First-principles data

1. Ga2ScZn [Cmcm]: r2SCAN meta-GGA states at the Fermi level per eV per atom of its element (Sc 3d) 0.87, states at the Fermi level per eV per atom of its element (Zn 3d) 0.019, states at the Fermi level per eV per atom of its element (Ga 4s) 0.058, states at the Fermi level per eV per atom of its element (Ga 4p) 0.26
2. BNdNi4 [P6/mmm]: r2SCAN meta-GGA plasma frequency 3.48 eV, rms Fermi velocity 4.10 ×10⁵ m/s, resistivity times mean free path 17.3 ×10⁻¹⁶ Ω m², lowest plasma frequency 2.59 eV, highest plasma frequency 4.79 eV, resistivity times mean free path along best axis 9.45 ×10⁻¹⁶ Ω m²
3. Cu3VY2 [R-3m]: PET-OMat-S (machine-learned potential) lowest optical phonon at the zone centre (negative if imaginary) 56.83 cm⁻¹
4. NbRuSi2 [Pbam]: r2SCAN meta-GGA density 7.26 g/cm³, energy above competing phases 20 meV/atom, cohesive energy 6.17 eV/atom, states at Fermi level 0.49 per eV per atom
5. YB12 on a GaP(100) substrate: r2SCAN meta-GGA interface energy 1.38 J/m²
6. InOY2Zr [P4/mmm]: r2SCAN meta-GGA field gradient's asymmetry (In) 0.00, quadrupole coupling size (In) 66.5 MHz, highest NQR line (In) 11.1 MHz, field gradient Vzz (O) -2.06 ×10²¹ V/m², field gradient's asymmetry (O) 0.00, quadrupole coupling size (O) 1.28 MHz
7. antipolar orthorhombic O2Zr, +0.8% biaxial strain in the (001) plane: PET-OMAD-S (machine-learned potential) energy relative to the unstrained cell 1.599 meV/atom, mean in-plane stress, positive in tension 2.904 GPa
8. TaPd2Zn [P4/mmm]: r2SCAN meta-GGA resistivity times mean free path along worst axis 11.3 ×10⁻¹⁶ Ω m²